Simulation summary

F4MnSr in Cmc2_1 by HSE06 → size of the largest magnetic moment inside any manganese atomic sphere 4.20 Bohr magnetons